Calculated properties

compound, space group, method, computed Eg [eV], experimental value
tetragonal zircon BiVO4, I41/amd, GGA-PBEsol, 2.50, -
Pt7Ag6, R-3m, HSE, 0.00, -
monoclinic TlH₂PO₄, P2₁/c, HSE, 5.52, -
Ga4Sb3As, Amm2, PBEsol+D3(BJ), 0.00, "GaAs0.25Sb0.75 (alloy, F-43m): band gap 0.68 eV (polycrystal, 300 K, optical)"